Calculated properties

r2SCAN+rVV10 gives BiCu2I2 in P-3m1 a cell volume of 290.5 Å³, a number of atoms in the cell of 10 and a volume per atom of 29.05 Å³.
r²SCAN gives Fe<sub>2</sub>GeSe<sub>4</sub> in Pmn2<sub>1</sub>, #31 a unit cell volume of 341.5 Å³, a number of atoms in the cell of 14 and a volume per atom of 24.39 Å³.
GGA-PBEsol predicts that LaAgCoGe<sub>2</sub> in I-4m2, #119 has a volume of the unit cell of 185.0 Å³ and a number of formula units Z of 2.
rev-vdW-DF2 gives BiCuSnO<sub>2</sub>S in P4/nmm, #129 a unit cell volume (Z = 2) of 201.1 Å³ and a volume per atom of 16.76 Å³.
r²SCAN predicts that BeZnTe<sub>2</sub> in Pmc2<sub>1</sub>, #26 has a volume of the unit cell (Z = 2) of 202.7 Å³ and a volume per atom of 25.33 Å³.
DFT-LDA gives TiNiIn in Amm2, #38 a unit cell volume of 375.3 Å³ and a number of atoms in the cell of 24.
GGA-PBEsol predicts that Hf<sub>3</sub>ZrSe<sub>8</sub> in P-42m, #111 has a unit cell volume of 275.7 Å³ and a number of formula units Z of 1.
GGA-PBE gives Rh in Fm-3m a cell volume V (4 atoms) of 56.82 Å³.
GGA-PBEsol predicts that matlockite-type BaFI in P4/nmm has a unit-cell volume of 168.0 Å³ and a number of formula units Z of 2.
GGA-PBEsol gives bismuth antimonide in R3m, #160 a unit cell volume (hexagonal axes) of 193.4 Å³ and a number of atoms in the cell of 6.
HISS gives SrCuSeF in P4/nmm, #129 a conventional cell volume of 146.5 Å³, a number of formula units Z of 2 and a volume per atom of 18.31 Å³.
HSE06+D3 predicts that rhombohedral cesium lead fluoride has a conventional cell volume (hexagonal axes) of 652.8 Å³, a number of formula units Z of 6 and a volume per atom of 21.76 Å³.
GGA-PBEsol predicts that NaTmSe<sub>2</sub> in R-3m, #166 has a unit cell volume (hexagonal axes) of 295.6 Å³ and a number of atoms in the cell of 12.
HSEsol predicts that CsAuSnSe<sub>3</sub> in C2/m, #12 has a unit cell volume (Z = 4) of 806.4 Å³.
r2SCAN+D3(BJ) gives Bi<sub>2</sub>In<sub>2</sub>Te<sub>3</sub>S<sub>3</sub> in Pm, #6 a unit cell volume (10 atoms) of 289.2 Å³.
r²SCAN predicts that LaZn3Al in I4mm has a volume of the unit cell (10 atoms) of 197.2 Å³.
MS2 gives Pt<sub>2</sub>GeSi in Fm-3m, #225 a unit-cell volume (16 atoms) of 234.4 Å³.
r2SCAN+rVV10 predicts that TlAgPSe<sub>3</sub> in P2<sub>1</sub>/c, #14 has a cell volume V of 1229 Å³ and a number of atoms in the cell of 48.
SevenNet-l3i5 (machine-learned potential) gives Cu2Co2PtNi in P4/mmm a unit-cell volume of 73.13 Å³ and a number of formula units Z of 1.
GGA-PBEsol gives chalcopyrite AgTlSe2 in I-42d a cell volume V of 454.4 Å³, a number of atoms in the cell of 16 and a volume per atom of 28.40 Å³.
r²SCAN gives Zr<sub>24</sub>RuW<sub>7</sub>N<sub>48</sub> in Cm, #8 a volume of the unit cell of 1995 Å³, a number of atoms in the cell of 160 and a volume per atom of 12.47 Å³.
r²SCAN predicts that Sc<sub>4</sub>ZrN<sub>4</sub> in I4/m, #87 has a unit cell volume of 232.7 Å³ and a number of atoms in the cell of 18.
PBEsol+U gives cubic perovskite CaMoO<sub>3</sub> in Pm-3m, #221 a unit cell volume of 60.31 Å³, a number of atoms in the cell of 5 and a volume per atom of 12.06 Å³.
PET-MAD-S 1.6 (machine-learned potential) gives B<sub>8</sub>As<sub>3</sub>P<sub>5</sub> in Cm, #8 a cell volume V of 397.1 Å³ and a number of formula units Z of 2.
r2SCAN+U predicts that K<sub>2</sub>Cu<sub>3</sub>(SeO<sub>3</sub>)<sub>4</sub> in P-1, #2 has a unit-cell volume (42 atoms) of 605.2 Å³ and a volume per atom of 14.41 Å³.
PET-OMAD-S+D3(BJ) (machine-learned potential) predicts that GeSi<sub>3</sub>O<sub>8</sub> in Cmmm, #65 has a volume of the conventional unit cell (24 atoms) of 195.1 Å³.
GGA-PBEsol gives Zn3PbTeSeS2 in Pm a unit cell volume of 196.3 Å³ and a number of atoms in the cell of 8.
r²SCAN gives chalcopyrite magnesium silicon arsenide a volume of the unit cell of 374.2 Å³ and a number of atoms in the cell of 16.
r2SCAN+rVV10 predicts that Sn<sub>3</sub>O<sub>4</sub>F<sub>4</sub> in Pbcn, #60 has a conventional cell volume (Z = 4) of 544.7 Å³.
r2SCAN+rVV10 gives GeIr<sub>2</sub>O<sub>6</sub> in C2/m, #12 a cell volume (Z = 2) of 178.9 Å³.
SevenNet-l3i5 (machine-learned potential) predicts that HCrO<sub>2</sub> in Pm, #6 (remark: doubtful) has a unit cell volume of 36.39 Å³ and a number of atoms in the cell of 4.
PET-MAD-S 1.6 (machine-learned potential) predicts that K<sub>4</sub>AgAuP<sub>2</sub> in Cm, #8 has a volume of the conventional unit cell of 1336 Å³ and a number of formula units Z of 6.